Calculated properties

- OsRuRh₈ (P2/m, #10), ε_biax = -3% in the (100) plane: PBEsol atomic volume 13.0 Å³ per atom
- SrCdBi₂ (I4/mmm, #139), hole-type charge carriers: r2SCAN + spin-orbit coupling (remark: The undoped crystal's own electrons and holes change the coefficient by 10 μV/K or more up to 10²⁰ per cm³ at 300 K, up to 10²¹ at 600 K and up to 10²¹ at 900 K, and the second set's often at heavier doping and lower temperature too. Those values, of which some even have their sign reversed, hang on the overlap, and on giving electrons and holes the same relaxation time. r2SCAN can close a real gap. HSE06 gives these bands no gap) S at carrier concentration 1e+18 cm⁻³ and T = 900 K -75 μV K⁻¹, S at carrier concentration 1e+19 cm⁻³ and T = 900 K -75 μV K⁻¹, S at carrier concentration 1e+20 cm⁻³ and T = 900 K -74 μV K⁻¹, S at carrier concentration 1e+21 cm⁻³ and T = 900 K -14 μV K⁻¹
- MnGaRhO₆ (P4₂nm, #102): r2SCAN+U elastic constant C11 279 GPa, elastic constant C12 211 GPa, elastic constant C13 157 GPa, elastic constant C33 482 GPa, elastic constant C44 126 GPa, elastic constant C66 208 GPa
- Tl₂TcF₆ (P3̄m1, #164): r²SCAN maximum phonon frequency 601 cm⁻¹, zone-center wavenumber ν_LO of the highest longitudinal mode 601 cm⁻¹, centroid of the phonon DOS 218 cm⁻¹, T_D derived from the average phonon frequency 418 K, largest phonon band gap 221 cm⁻¹, zero-point energy (ZPE) 40.5 meV atom⁻¹
- NaTi₂Cl₉ (P6₃/m, #176): r2SCAN+U+rVV10 atomic volume 24.8 Å³ per atom
- Cu₃VTe₃S (R3m, #160), point defect Vac_S: r2SCAN with HSE06 band edges zero-phonon transition energy for electron capture by the q = +1 defect 0.56 eV, reorganization energy for electron capture by the q = +1 defect 0.31 eV, mean phonon energy of the q → q − 1 electron-capture transition with q = +1 12 meV, classical barrier height E_b for radiationless electron capture at defect charge +1 0.05 eV
- Cmcm BaPdS2(110) on R3m MoS2(0001): r2SCAN+rVV10 work per unit area to separate the interface into two free surfaces 0.405 J/m², shortest interatomic distance across the interface 3.35 Å, dipole potential step across the interface -1.17 eV
- In₂Rh (I4/mcm, #140): SevenNet-0 (machine-learned potential) elastic constant C44 17.91 GPa, highest Γ-point phonon frequency of the simulation cell 205.5 cm⁻¹, Poisson's ratio from the Hill-averaged bulk and shear moduli 0.385, speed of sound (longitudinal, polycrystalline) 3.839 km s⁻¹, polycrystalline shear wave velocity 1.659 km s⁻¹, Debye temperature (elastic) 203.0 K